Calculated properties

crystal, space group, method, result
trigonal Zr6N, "P-31m, no. 162", r²SCAN, energy above the convex hull 18 meV per atom; cohesive energy of the solid 6.14 eV/atom; D(EF) 0.84 per eV per atom; unenhanced Sommerfeld coefficient γ 13.86 mJ/(mol K²); density ρ 6.43 g cm⁻³
orthorhombic La2IrSn4, "Amm2, no. 38", r²SCAN, energy above the convex hull 50 meV per atom; cohesive energy of the solid 4.74 eV/atom; D(EF) 0.50 per eV per atom; unenhanced Sommerfeld coefficient γ 8.33 mJ/(mol K²); density ρ 8.25 g cm⁻³; formation enthalpy with spin-orbit coupling -0.731 eV/atom
monoclinic Sr5Ca3Mn7FeO24, "Cm, no. 8", r2SCAN+U, energy above the convex hull 43 meV per atom; D(EF) 0.06 per eV per atom; unenhanced Sommerfeld coefficient γ 5.2 mJ/(mol K²); density ρ 5.31 g cm⁻³
tetragonal Pd2AgGa2, "P4/mbm, no. 127", r²SCAN, energy above the convex hull 50 meV per atom; cohesive energy of the solid 3.82 eV/atom; D(EF) 0.31 per eV per atom; unenhanced Sommerfeld coefficient γ 3.70 mJ/(mol K²); density ρ 9.93 g cm⁻³
tetragonal Sc2Rh5BeB2, "P4/mbm, no. 127", r²SCAN, energy above the convex hull 0.0 meV per atom; cohesive energy of the solid 6.03 eV/atom; D(EF) 0.39 per eV per atom; unenhanced Sommerfeld coefficient γ 9.1 mJ/(mol K²); density ρ 8.43 g cm⁻³
monoclinic Ti4Cr2In3C3, "C2/c, no. 15", r²SCAN, energy above the convex hull 97 meV per atom; cohesive energy of the solid 5.16 eV/atom; D(EF) 0.40 per eV per atom; unenhanced Sommerfeld coefficient γ 11.3 mJ/(mol K²); density ρ 6.50 g cm⁻³
tetragonal Ca2Pd4Ga3Ge, "P-4m2, no. 115", r²SCAN, energy above the convex hull 44 meV per atom; cohesive energy of the solid 4.03 eV/atom; D(EF) 0.53 per eV per atom; unenhanced Sommerfeld coefficient γ 12.5 mJ/(mol K²); density ρ 6.97 g cm⁻³
tetragonal Mg2TaPt3, "P4/mmm, no. 123", r²SCAN, energy above the convex hull 16 meV per atom; cohesive energy of the solid 5.56 eV/atom; D(EF) 0.40 per eV per atom; unenhanced Sommerfeld coefficient γ 5.64 mJ/(mol K²); density ρ 14.34 g cm⁻³; formation enthalpy with spin-orbit coupling -0.796 eV/atom
orthorhombic Hf3CN2, "Immm, no. 71", r²SCAN, energy above the convex hull 2 meV per atom; cohesive energy of the solid 7.73 eV/atom; D(EF) 0.25 per eV per atom; unenhanced Sommerfeld coefficient γ 3.54 mJ/(mol K²); density ρ 13.38 g cm⁻³; formation enthalpy with spin-orbit coupling -1.678 eV/atom
monoclinic CaPd3Bi2, "C2/m, no. 12", r²SCAN, energy above the convex hull 19 meV per atom; cohesive energy of the solid 3.68 eV/atom; D(EF) 0.41 per eV per atom; unenhanced Sommerfeld coefficient γ 5.76 mJ/(mol K²); density ρ 9.81 g cm⁻³; formation enthalpy with spin-orbit coupling -0.477 eV/atom
Sr3CaCu, P21/m, r²SCAN, energy above the convex hull 62 meV per atom; cohesive energy of the solid 2.25 eV/atom; D(EF) 0.71 per eV per atom; unenhanced Sommerfeld coefficient γ 8.35 mJ/(mol K²); density ρ 2.80 g cm⁻³
cubic Li4LaCu3F12, "Im-3, no. 204", r²SCAN, energy above the convex hull 27 meV per atom; cohesive energy of the solid 4.45 eV/atom; D(EF) 0.76 per eV per atom; unenhanced Sommerfeld coefficient γ 36.0 mJ/(mol K²); density ρ 4.74 g cm⁻³
tetragonal MgNi7P2, "I4/mmm, no. 139", r²SCAN, energy above the convex hull 83 meV per atom; cohesive energy of the solid 4.48 eV/atom; D(EF) 0.41 per eV per atom; unenhanced Sommerfeld coefficient γ 9.7 mJ/(mol K²); density ρ 7.07 g cm⁻³
tetragonal LaZrRh, "P4/nmm, no. 129", r²SCAN, energy above the convex hull 0.0 meV per atom; cohesive energy of the solid 5.65 eV/atom; D(EF) 0.97 per eV per atom; unenhanced Sommerfeld coefficient γ 6.87 mJ/(mol K²); density ρ 7.46 g cm⁻³
orthorhombic Sr3Mg2Au3In, "Amm2, no. 38", r²SCAN, energy above the convex hull 21 meV per atom; cohesive energy of the solid 3.05 eV/atom; D(EF) 0.56 per eV per atom; unenhanced Sommerfeld coefficient γ 11.97 mJ/(mol K²); density ρ 7.11 g cm⁻³; formation enthalpy with spin-orbit coupling -0.669 eV/atom
tetragonal CuAu4, "I4/mmm, no. 139", r²SCAN, energy above the convex hull 1 meV per atom; cohesive energy of the solid 3.54 eV/atom; D(EF) 0.27 per eV per atom; unenhanced Sommerfeld coefficient γ 3.20 mJ/(mol K²); density ρ 17.31 g cm⁻³; formation enthalpy with spin-orbit coupling -0.029 eV/atom